Computed values

At the r²SCAN+rVV10 level, In2STe2 (Imm2) shows a cell volume (10 atoms) of 327.0 Å³.
According to DFT-PBEsol, Ca2SnTe3 (Immm) has a cell volume of 377.4 Å³, a number of atoms in the cell of 12 and a volume per atom of 31.45 Å³.